Simulation summary

In₂AlBAs₄ (space group Amm2); PET-OMAD-S (machine-learned potential); conventional cell volume (Z = 2): 364.6 Å³
MoCo₂Si₃ (space group R3m); GGA-PBEsol; conventional cell volume (hexagonal axes, Z = 3): 237.6 Å³
ZrTaN (space group P4/nmm); r²SCAN; conventional cell volume (6 atoms): 86.75 Å³
rock-salt indium nitride (space group Fm-3m); LDA; conventional cell volume: 97.24 Å³; number of atoms in the cell: 8
V₄GeSiN₂ (space group P-6m2); r²SCAN; conventional cell volume: 92.56 Å³; number of formula units Z: 1
Ga₂SiTe (space group I-42d); HSE06; conventional cell volume: 415.8 Å³; number of atoms in the cell: 16
BaRh₃Cu₂ (space group P6/mmm); r²SCAN; conventional cell volume (6 atoms): 103.6 Å³
Er₄Mg₇Ge₆ (space group C2/m); r²SCAN; conventional cell volume (34 atoms): 723.2 Å³
Sc₃Te₂S₂ (space group C2/m); GGA-PBEsol; conventional cell volume: 317.5 Å³; number of atoms in the cell: 14; volume per atom: 22.68 Å³
AgSO₄·H₂O (space group P-1); r²SCAN; conventional cell volume: 201.8 Å³; number of formula units Z: 2; volume per atom: 11.21 Å³
Co₂NiGe₆ (space group Immm); r²SCAN; conventional cell volume: 265.9 Å³; number of atoms in the cell: 18
AlIr₂O₆ (space group P321); r²SCAN; conventional cell volume: 266.2 Å³; number of atoms in the cell: 27; volume per atom: 9.860 Å³
CrB-type tantalum monoboride; r²SCAN; conventional cell volume: 89.82 Å³; number of atoms in the cell: 8; volume per atom: 11.23 Å³
Nb9Ir (space group C2/m); PET-OMat-S (machine-learned potential); conventional cell volume (Z = 2): 356.0 Å³
ordered In₀.₃Ga₀.₃Al₀.₄P₀.₆Sb₀.₄ (space group Cm); SG4; conventional cell volume (40 atoms): 996.0 Å³
Au3AgZn2 (space group P4/mmm); MACE-MPA-0 (machine-learned potential); conventional cell volume (6 atoms): 100.9 Å³; volume per atom: 16.82 Å³
Ba2RuCdO6 (space group Fm-3m); MACE-MPA-0 (machine-learned potential); conventional cell volume: 599.9 Å³; number of formula units Z: 4
Ca₂HfZrTe₆ (space group P2₁/c); GGA-PBEsol; conventional cell volume: 594.4 Å³; number of formula units Z: 2; volume per atom: 29.72 Å³
VNbC (space group P3m1); PET-OMAD-S (machine-learned potential); conventional cell volume: 36.66 Å³; number of atoms in the cell: 3
Hf2Ta2S5Se3 (space group P3m1); r2SCAN+D3(BJ); conventional cell volume: 261.1 Å³; number of formula units Z: 1
ordered Rb₀.₇₅Li₀.₂₅NbP₂O₈ (space group P1); HSE06; conventional cell volume (48 atoms): 793.4 Å³; volume per atom: 16.53 Å³
Nb₃VO₅ (space group P-1); r2SCAN+U; conventional cell volume: 217.1 Å³; number of formula units Z: 2
Bi₇HfSb₂₄S₄₈ (space group Cm); r2SCAN+rVV10; conventional cell volume (160 atoms): 3954 Å³
YSc₄In₃N₈ (space group Pm); MACE-MPA-0 (machine-learned potential); conventional cell volume: 199.0 Å³; number of atoms in the cell: 16
ordered ScHf₁.₅Zr₁.₅N₄ (space group Fmmm); N12; conventional cell volume: 723.0 Å³; number of atoms in the cell: 64
Ti₂Ru₃AgAl₂ (space group I-4m2); GGA-PBEsol; conventional cell volume: 226.1 Å³; number of formula units Z: 2; volume per atom: 14.13 Å³
TeSe₂ (space group C2/m); r2SCAN+D3(BJ); conventional cell volume (Z = 2): 169.1 Å³; volume per atom: 28.18 Å³
Na8Cu5O10 (space group Cm); r²SCAN; conventional cell volume (Z = 2): 599.4 Å³
NaSrAu4 (space group P6/mmm); GGA-PBEsol; conventional cell volume (Z = 1): 133.1 Å³; volume per atom: 22.19 Å³
(NS₂)(AsF₆) (dithionitronium hexafluoroarsenate) (space group C2/m); rev-vdW-DF2; conventional cell volume: 319.2 Å³; number of atoms in the cell: 20
MgZn₂Be₂Te₅ (space group C2); r2SCAN+rVV10; conventional cell volume (80 atoms): 2129 Å³; volume per atom: 26.61 Å³
CoPd₅ (space group C2/m); r²SCAN; conventional cell volume (12 atoms): 174.0 Å³